Computed values

r²SCAN gives the Na2Pd3O4(0 0 1) surface in Immm, orthorhombic (top layer Na, then 2 O, from the bulk band edges) (remark: The ionisation energy lies outside the usual range, so it may be wrong) a surface electron affinity of 1.15 eV.

HSE06+BSE gives BaTa2O6 in P-31m (+1.6% biaxial strain in the (0001) plane, other dimensions held) a binding energy of the lowest direct exciton of 1.080 eV, an energy of the lowest bright exciton of 4.765 eV and a refractive index at 589 nm with excitons of 2.087.